Within r²SCAN, hexagonal Ti2CAs (space group P63/mmc) is found to have a unit cell volume (Z = 2) of 106.1 Å³ and a volume per atom of 13.26 Å³. orthorhombic Co10TiAl (space group Imm2) was studied in PET-OMat-S (machine-learned potential), where its unit cell volume (24 atoms) equals 270.5 Å³. rhombohedral Pb4ZnS4Se (space group R3m) was studied in SevenNet-l3i5 (machine-learned potential), where its unit cell volume (hexagonal axes) equals 787.1 Å³, its number of atoms in the cell equals 30 and its volume per atom equals 26.24 Å³. tetragonal MgNb2Rh3 (space group P4/mmm) was studied in GGA-PBEsol, where its unit cell volume (Z = 1) equals 91.06 Å³. rhombohedral Sc2Ni17C3 (space group R-3m) was studied in r²SCAN, where its unit cell volume (hexagonal axes) equals 731.9 Å³ and its number of formula units Z equals 3. Within GGA-PBE, hexagonal CuZnO2 (space group P-6m2) is found to have a unit cell volume (4 atoms) of 45.76 Å³ and a volume per atom of 11.44 Å³. LiCuTe (space group I-4c2) was studied in r²SCAN, where its unit cell volume equals 912.0 Å³ and its number of formula units Z equals 16. rhombohedral PbSnO3 (space group R3c) was studied in GGA-PBEsol, where its unit cell volume (hexagonal axes) equals 409.3 Å³ and its number of formula units Z equals 6. Within PET-OMat-S (machine-learned potential), orthorhombic TiRh (space group Cmmm) is found to have a unit cell volume (Z = 4) of 119.8 Å³ and a volume per atom of 14.97 Å³. Within r²SCAN, HfZr4CN4 (space group R3m) is found to have a unit cell volume (hexagonal axes) of 365.2 Å³, a number of atoms in the cell of 30 and a volume per atom of 12.17 Å³. monoclinic KAlICl3 (space group P21/c) was studied in r²SCAN, where its unit cell volume (24 atoms) equals 813.1 Å³. Within optB88-vdW, KAgCdSe2 (space group P2/c) is found to have a unit cell volume of 279.9 Å³ and a number of atoms in the cell of 10. Within PET-OMat-S (machine-learned potential), K4HgP2 (space group R-3m) is found to have a unit cell volume (hexagonal axes, 21 atoms) of 768.0 Å³. triclinic K2Mn3O7 (space group P-1) was studied in r²SCAN, where its unit cell volume (24 atoms) equals 309.4 Å³. Within PET-OMAD-S (machine-learned potential), orthorhombic NbAlRu (space group Pmma) is found to have a unit cell volume of 367.0 Å³, a number of formula units Z of 8 and a volume per atom of 15.29 Å³. orthorhombic Hf5Ti5Ni4Os6 (space group Pmm2) was studied in r²SCAN, where its unit cell volume equals 309.4 Å³ and its number of atoms in the cell equals 20. Within r2SCAN+U+rVV10, monoclinic TlCrCl3 (space group P21/c) is found to have a unit cell volume of 493.4 Å³ and a number of formula units Z of 4. monoclinic CdZnNb2O7 (space group C2) was studied in GGA-PBE, where its unit cell volume equals 329.6 Å³, its number of formula units Z equals 2 and its volume per atom equals 14.98 Å³. Within GGA-PBEsol, orthorhombic MnAu3 (space group Cmmm) (remark: not the ground state) is found to have a unit cell volume of 131.7 Å³ and a number of formula units Z of 2. orthorhombic Ti2IrCu5 (space group C222) was studied in PET-OMat-S (machine-learned potential), where its unit cell volume equals 212.4 Å³ and its number of atoms in the cell equals 16. cubic MoFe4Rh (space group F-43m) was studied in GGA-PBEsol (remark: doubtful), where its unit cell volume (Z = 4) equals 280.8 Å³. Ca2InAl3P4 (space group P3m1) was studied in r²SCAN, where its unit cell volume equals 221.5 Å³ and its number of formula units Z equals 1. Fe3Si (space group Fm-3m) was studied in GGA-PBEsol, where its unit cell volume (Z = 4) equals 169.2 Å³. Within HSE, tetragonal MgSc2Ir (space group P4/mmm) is found to have a unit cell volume (Z = 1) of 82.80 Å³. Within r²SCAN, monoclinic Ga11Si36C36SbN12 (space group Cm) is found to have a unit cell volume of 2041 Å³ and a number of formula units Z of 2. trigonal Mg4Zn4S7Se (space group P3m1) was studied in r2SCAN+SOC, where its unit cell volume equals 344.0 Å³ and its number of formula units Z equals 1. Within GGA-PBEsol, tetragonal AsSO (space group I4/mmm) is found to have a unit cell volume (Z = 4) of 175.9 Å³. Within r2SCAN+rVV10, trigonal RbErMgCl6 (space group P312) is found to have a unit cell volume (9 atoms) of 271.3 Å³. tetragonal SrCaSn2O6 (space group P4/mmm) was studied in rigid-ion Morse (force field), where its unit cell volume equals 132.0 Å³ and its number of formula units Z equals 1. Within PET-OMat-S (machine-learned potential), cubic Sc4Al3Ru (space group Im-3m) is found to have a unit cell volume (16 atoms) of 295.3 Å³. Within PET-OMat-S (machine-learned potential), tetragonal ZrPt8 (space group I4/mmm) is found to have a unit cell volume (18 atoms) of 288.3 Å³. trigonal FeInF6 (space group P-31c) was studied in r2SCAN+U, where its unit cell volume equals 209.8 Å³ and its number of atoms in the cell equals 16.